When Cs₄Cu₃F₁₀ [C2] is calculated with r2SCAN, the nearest-neighbour Cu–F distance is 1.88 Å and the nearest-neighbour Cs–F distance is 3.01 Å. When (Ta₂O₅)₀.₈₈₇(HfO₂)₀.₁₁₃ glass is calculated with r2SCAN+rVV10 (remark: a learned potential made the glass), the Cahill-Pohl minimum thermal conductivity at 300 K is 0.76 W m-1 K-1, the high-temperature limit of the Cahill-Pohl minimum thermal conductivity is 0.82 W m-1 K-1, the longitudinal acoustic velocity is 4.00 km s⁻¹ and the transverse sound velocity is 2.24 km s⁻¹. We ran r2SCAN on TiRh₆Ir [Fm3̄m] and found that its formation energy is -0.37 eV per atom. When Lu₂OS₂ [P2₁/c] (at p = 2.5 GPa) is calculated with PBEsol, the calculated direct gap Eg,dir is 2.546 eV. When Mn₂Co₂₁B₆ [Fm3̄m] is calculated with r2SCAN, the upper limit of the phonon spectrum is 571 cm-1, the first moment of the normalized phonon density of states is 267 cm-1, the Debye temperature ΘD based on the mean phonon frequency ⟨ω⟩ is 512 K, the largest phonon band gap is 115 cm-1, the zero-point vibrational energy is 49.6 meV atom⁻¹ and the specific isochoric heat capacity cv at T = 298 K is 0.438 J/(g K). We ran r2SCAN+rVV10 on LaAmBr₄ [C2/c] and found that its formation energy is -2.09 eV per atom. When Ba2LaGaSe5 [P-1] is calculated with r2SCAN+rVV10 shifted to the HSE06 gap, the calculated optical absorption onset relative to Eg is 0.67 eV, the direct absorption onset at α = 10 μm⁻¹ is 3.55 eV, the α_dir(589 nm) is 0.00 per μm and the photovoltaic efficiency limit of a 0.5 μm film from direct optical transitions is 2.6 %. When ThSe [Fm-3m] is calculated with r2SCAN+rVV10, the unscreened Drude ħω_p is 5.47 eV, the energy of the lowest-lying plasmon is 2.71 eV, the transparency bandwidth above the plasmon resonance is 0.00 eV, the localised surface plasmon Q factor (−ε1/ε2) for 633 nm light is 1.8, the αs (opaque sample) is 31 % and the VLT (10 nm film) is 61 %. When CaIr₃Ge₂ [P6/mmm] is calculated with r2SCAN, the DOS at EF is 0.40 per eV per atom. When P63/mmc MnAs(10-10) on Fm-3m Au(111) is calculated with r2SCAN+rVV10, the ideal work of separation (W_sep) is 1.59 J/m², the shortest interfacial contact distance is 2.46 Å and the ΔΦ (MnAs relative to Au) is -0.38 eV. When Cs₂KYAs₂ [Ibam] is calculated with HSE06, the calculated smallest direct band-gap energy Eg,dir is 1.87 eV and the calculated fundamental gap including spin–orbit effects is 1.83 eV. When K₃PaGe₂Te₆ [C2/m] is calculated with r2SCAN+rVV10, the number of 3p electrons per potassium atom in filled states is 6.0, the occupied K 3p band center relative to the valence band maximum is -13.92 eV, the number of 6d electrons per protactinium atom in filled states is 2.9, the number of 5f electrons per protactinium atom in filled states is 1.7, the occupied Pa 5f band center relative to the valence band maximum is -0.83 eV and the number of 4s electrons per germanium atom in filled states is 1.9.